cubic BN (boron nitride) [F-43m], +2% equibiaxial strain in (111), other strain components zero by GGA-PBEsol => orientationally averaged effective hole mass (harmonic average) 0.560 m0, strain-induced change in total energy 14.79 meV atom⁻¹, average in-plane stress (σxx + σyy)/2 (tensile > 0) 19.53 GPa